Calculated properties

At the r2SCAN with spin–orbit coupling level, hole carriers in Si₂Te₃S in Cm (remark: The undoped crystal's own electrons and holes change the coefficient by 10 μV/K or more up to 10¹⁹ per cm³ at 900 K, and the second set's often at heavier doping and lower temperature too. Those values hang on the gap, and on giving electrons and holes the same relaxation time. r2SCAN usually makes a gap too narrow. HSE06 gives these bands a gap of 1.38 eV) shows a highest power factor over relaxation time (300 K) of 11 ×10¹⁰ W/(m K² s), a highest power factor over relaxation time (600 K) of 24 ×10¹⁰ W/(m K² s) and a highest power factor over relaxation time (900 K) of 28 ×10¹⁰ W/(m K² s).

At the r2SCAN with spin–orbit coupling level, hole carriers in NbCaO₂N in Pmc2₁ shows a highest power factor over relaxation time (300 K) of 16 ×10¹⁰ W/(m K² s), a highest power factor over relaxation time (600 K) of 34 ×10¹⁰ W/(m K² s) and a highest power factor over relaxation time (900 K) of 47 ×10¹⁰ W/(m K² s).